crystal; space group; method; volume [Å^3/atom]
Mg4Pt5Cu; P4/mmm; r2SCAN meta-GGA; 15.0
Sr2PdIn2; C2/m; r2SCAN meta-GGA; 29.8